La2Ga3Si in Pmm2 by DFT-r2SCAN -> bare intraband plasma frequency ħω_p 3.50 eV, lowest principal unscreened plasma frequency 3.09 eV, lowest plasmon frequency 13.55 eV, −ε_1/ε_2 at 633 nm 0.15, solar absorptance of an opaque sample 49 %, visible light transmittance of a 10 nm film 31 %
Al₆Ga₅Zn in C2/m, monoclinic by DFT-r2SCAN -> bare intraband plasma frequency ħω_p 11.03 eV, lowest principal unscreened plasma frequency 10.80 eV, lowest plasmon frequency 14.77 eV, −ε_1/ε_2 at 633 nm 3.0, solar absorptance of an opaque sample 8 %, visible light transmittance of a 10 nm film 8 %